{"formula": "sodium zinc indium sulfide NaZn2InS4", "sg": "R-3m", "xc": "r2SCAN", "unit cell volume (hexagonal axes, 24 atoms) [Å³]": 490.8}
{"formula": "hafnium molybdenum silicide HfMoSi", "sg": "P-62m", "xc": "PET-OMAD-S (machine-learned potential)", "unit cell volume (9 atoms) [Å³]": 145.2}